{"formula": "MgInSn₂", "sg": "P4/mmm", "xc": "r²SCAN", "remark": "elastically unstable", "C11 [GPa]": 50.7, "C12 [GPa]": 52.3, "C13 [GPa]": 46.2, "C33 [GPa]": 51.7, "C44 [GPa]": 11.3, "C66 [GPa]": 8.1}
{"formula": "Sr₂Ti₃O₈", "sg": "C2/m", "case": "Li_Sr", "xc": "r2SCAN with HSE06 band edges", "number of unpaired electrons in the +2 charge state": 1, "number of unpaired electrons in the +1 charge state": 0.00, "number of unpaired electrons in the -1 charge state": 0.00}
{"formula": "CsTcF₅", "sg": "Imma", "xc": "r²SCAN", "theoretical energy band gap [eV]": 1.95}
{"formula": "CaPd₄Ag₂", "sg": "I4/mmm", "xc": "r²SCAN", "average QTAIM atomic volume of Ca [Å^3]": 13.2, "average QTAIM atomic volume of Pd [Å^3]": 19.4, "average QTAIM atomic volume of Ag [Å^3]": 16.6}
{"formula": "La3Cu2Au", "sg": "P-3m1", "xc": "r²SCAN", "C_abs/V of a small sphere in water (400–700 nm) [μm²/μm³]": 25, "C_abs/V of a small sphere in water (700–1350 nm) [μm²/μm³]": 7.7}
{"formula": "Y₂PdZn₃Al₄", "sg": "P-4m2", "xc": "r²SCAN", "λ at the reflectance dip [nm]": 400, "dip reflectivity R_dip [%]": 50}
{"formula": "PtInSi", "sg": "P4/nmm", "xc": "r²SCAN", "C11 [GPa]": 174, "C12 [GPa]": 120, "C13 [GPa]": 113, "C33 [GPa]": 165, "C44 [GPa]": 44.6, "C66 [GPa]": 29.9}
{"formula": "Cu₂Hg₂Cd₂In₂SnS₉", "sg": "P1", "xc": "r2SCAN+rVV10", "net spin moment [Bohr magnetons per atom]": 0.00}
{"formula": "RaCaDy₄O₈", "sg": "Pmc2₁", "xc": "PBE0", "density ρ [g cm⁻³]": 8.23, "energy above the convex hull of competing phases [meV/atom]": 56}
{"formula": "TiV₄Ru₅", "sg": "P4/mmm", "xc": "r²SCAN", "TC [K]": 373, "MFA critical temperature Tc [K]": 475, "Curie-Weiss temperature θCW [K]": 455, "energy span of the magnon dispersion [meV]": 649}
{"formula": "CuInBr₄", "sg": "P-42c", "xc": "r2SCAN+rVV10", "average QTAIM atomic volume of Cu [Å^3]": 15.6, "average QTAIM atomic volume of In [Å^3]": 19.1, "average QTAIM atomic volume of Br [Å^3]": 35.7}
{"formula": "LiV₂O₂F₃", "sg": "Cc", "xc": "r2SCAN+U shifted to the HSE06 gap", "long-wavelength refractive index": 1.94, "clamped-ion dielectric permittivity ε(∞)": 3.75, "refractive index at 589 nm": 2.10, "zero-frequency electronic birefringence Δn(0)": 0.540, "Δn(589 nm)": 0.784, "photon energy hν at the 1 per micron onset of direct absorption [eV]": 2.69}
{"formula": "La7Hf", "sg": "Fm-3m", "xc": "r²SCAN", "C11 [GPa]": 38.4, "C12 [GPa]": 22.1, "C44 [GPa]": 18.7}
{"formula": "NiRuSi₂", "sg": "P2₁", "xc": "r²SCAN", "atomic volume [Å³/atom]": 12.0}
{"formula": "Sr₂CuInO₃S", "sg": "P4/nmm", "xc": "r2SCAN + SOC", "remark": "The undoped crystal's own electrons and holes change the coefficient by 10 μV/K or more up to 10¹⁸ per cm³ at 900 K, and the second set's often at heavier doping and lower temperature too. Those values hang on the gap, and on giving electrons and holes the same relaxation time. r2SCAN usually makes a gap too narrow. HSE06 gives these bands a gap of 2.00 eV", "undoped Seebeck coefficient at 600 K in the density-of-states scattering model [μV/K]": -980, "undoped Seebeck coefficient at 900 K in the density-of-states scattering model [μV/K]": -658}
{"formula": "LiBaGaSb₂", "sg": "I-4m2", "xc": "GGA-PBEsol", "heat of formation [eV/atom]": -0.66}